r2SCAN+SOC predicts that Hg3CdSeTe3 (Pmm2) has a ΔH$_{f}$ of -0.31 eV per atom.

r²SCAN gives M′-samarium tantalate a V$_{zz}$(Ta) of -28.9 ×10²¹ V/m², a Ta quadrupolar asymmetry parameter η$_{Q}$ of 0.24, a Ta NQCC (absolute value) of 2213 MHz and a max. NQR freq. (Ta) of 471 MHz.

r2SCAN+U gives SrMn(PO$_{4}$)$_{2}$ (C2/m) an E$_{hull}$ of 0.0 meV per atom and a ρ$_{calc}$ of 3.76 g cm⁻³.

r2SCAN+rVV10 predicts that Sr$_{2}$CdAsP (Cmc2$_{1}$) has a V$_{zz}$(P) of -5.11 ×10²¹ V/m² and a P quadrupolar asymmetry parameter η$_{Q}$ of 0.60.